TiMnMg₂O₅ (Ima2, #46); r2SCAN+U; maximum atomic magnetic moment μ_max 4.04 μB; magnetisation μ0M 0.00 T; energy advantage of parallel spin alignment over the best alternative arrangement -25 meV per magnetic atom
V₄SrO₈ (C2/m, #12); r2SCAN+U; a-axis hole effective mass 0.92 m_e; mh* (∥ b) 3.2 m_e; effective mass of holes along c* 28 m_e